hexagonal InGaO3(0001)/trigonal Pr2O3(0001) by r2SCAN+rVV10 with HSE06 band edges (remark: 4f levels left out) → hole barrier from the film into the substrate -1.91 eV, electron barrier from the substrate into the film -3.81 eV
cubic Rb2S(111)/trigonal Nd2O2Se(0001) by r2SCAN+rVV10 with HSE06 band edges (remark: 4f levels left out) → hole barrier from the film into the substrate 0.27 eV, electron barrier from the substrate into the film 0.25 eV
Fm-3m MgO(100) on Pnnm OsSb2(101) by r2SCAN+rVV10 with HSE06 band edges → hole barrier from the film into the substrate -3.15 eV, electron barrier from the substrate into the film 2.65 eV
chalcopyrite MgGeAs2(001)/chalcopyrite CuAlTe2(001), fit 2 by HSE06 (remark: not checked against measurements) → hole barrier from the film into the substrate -0.56 eV, electron barrier from the substrate into the film -1.15 eV
monoclinic AlGa3N4(010) [wurtzite (11-20)]/4H SiC(11-20) by r2SCAN+rVV10 with HSE06 band edges → hole barrier from the film into the substrate -1.32 eV, electron barrier from the substrate into the film -0.73 eV
I-4 ZnIn2Se4(100) on P-4m2 AlInP2(100) [zincblende (110)] by r2SCAN+rVV10 with HSE06 band edges → hole barrier from the film into the substrate -0.203 eV, electron barrier from the substrate into the film -0.574 eV
cubic SrO(100)/cubic Cu3TaSe4(100) by r2SCAN+rVV10 with HSE06 band edges → hole barrier from the film into the substrate -0.07 eV, electron barrier from the substrate into the film 2.31 eV
cubic HfO2(111)/rhombohedral RbNdO2(0001) by r2SCAN+rVV10 with HSE06 band edges (remark: 4f levels left out) → hole barrier from the film into the substrate -4.34 eV, electron barrier from the substrate into the film -3.70 eV
orthorhombic InS(100)/fluorite CaF2(110) by r2SCAN+rVV10 with HSE06 band edges → hole barrier from the film into the substrate 1.82 eV, electron barrier from the substrate into the film -5.79 eV
P42/mnm GeO2(100) on I41/a BaWO4(101) by r2SCAN+rVV10 with HSE06 band edges → hole barrier from the film into the substrate -2.95 eV, electron barrier from the substrate into the film -5.41 eV
cubic Cs2TeBr6(100)/orthorhombic antiperovskite Ba3GeO(010) by r2SCAN+rVV10 with HSE06 band edges → hole barrier from the film into the substrate -0.870 eV, electron barrier from the substrate into the film 0.987 eV
orthorhombic OsP2(101)/rock-salt LiI(100) by r2SCAN+rVV10 with HSE06 band edges → hole barrier from the film into the substrate 1.65 eV, electron barrier from the substrate into the film -1.93 eV